Computed values

| compound | space group | method | remark | energy above hull [meV/atom] | density [g/cm³] | formation energy with spin-orbit coupling [eV/atom] |
|---|---|---|---|---|---|---|
| ErIK2O6 | #166 | DFT (r2SCAN) | 4f levels left out | 0.0 | 5.06 | -1.826 |